First-principles data

We ran r²SCAN+U on triclinic CuMnO3 in P-1, #2 (T = 600 K) and found that its phonon thermal conductivity is 6.5 W m-1 K-1, its phonon thermal conductivity of the isotopically pure crystal is 6.5 W m-1 K-1, its polycrystalline lattice thermal conductivity (100 nm grain size) is 4.8 W m-1 K-1, its lattice thermal diffusivity is 1.7 mm²/s, its heat capacity at constant volume (C_v) is 3.93 MJ/(m³ K) and its heat-capacity-weighted relative anharmonic linewidth (% of phonon frequency) is 2.5.